- YZrZn2 (space group P4/mmm): DFT (r2SCAN) volume 20.4 Å³/atom